Computed values

- iron telluride (P6$_3$/mmc): PBEsol+SOC net magnetic moment μ 1.2 μ_B/atom
- Sn$_3$Mn$_5$Zr$_2$ (I4/mmm): r2SCAN meta-GGA (remark: the magnetic order is undecided) net magnetic moment μ 0.0 μ_B/atom
- cubic Laves phase Ni$_2$Sc: HSEsol net magnetic moment μ 0.0 μ_B/atom
- BaMgZnS3 (Pmn21): r2SCAN meta-GGA net magnetic moment μ 0.0 μ_B/atom
- antiperovskite Ca$_3$GeN: r2SCAN meta-GGA (remark: the magnetic order is undecided) net magnetic moment μ 0.1 μ_B/atom
- Al$_2$CuCo$_3$ (P3m1), at 4.5 GPa: DFT (PBEsol) net magnetic moment μ 0.6 μ_B/atom
- GeSe$_3$S (Pmmn): r²SCAN+rVV10 net magnetic moment μ 0.0 μ_B/atom
- SnSb$_3$Te (R$\bar{3}$m): r²SCAN+rVV10 net magnetic moment μ 0.0 μ_B/atom